First-principles data

| Formula | Symmetry | Method | Formation energy per atom [eV per atom] |
|---|---|---|---|
| CsBa2YBr8 | P2/m | r2SCAN+rVV10 | -2.3 |